## GeSi5N8 in F-43m
GFN1-xTB (tight binding) results
cell volume V: 517.1 Å³
number of formula units Z: 4